According to r²SCAN, Ca2Mg3Au2Ga [Cm] has a D(E$_F$) of 0.47 per eV per atom.